strained cells' stresses (r2SCAN+rVV10) gives Ba2LaAg5Se6 [C2/m] a longitudinal modulus, as AMSET was given it of 79 GPa.

strained cells' stresses (r2SCAN) gives BaZn₂Si₂O₇ [Cmcm, no. 63] a longitudinal modulus, as AMSET was given it of 137 GPa.

strained cells' stresses (r2SCAN) predicts that ZrSnO₃ [R3m, no. 160] (temperature: 900, bands: hse06, carriers: holes, doping: 19) has a longitudinal modulus, as AMSET was given it of 181 GPa.

strained cells' stresses (r2SCAN+rVV10) predicts that ordered Bi₂Te₁.₅S₁.₅ [R3m, no. 160] has a longitudinal modulus, as AMSET was given it of 58 GPa.

strained cells' stresses (r2SCAN+rVV10) predicts that Y3CuGeSe7 [P63] has a longitudinal modulus, as AMSET was given it of 100 GPa.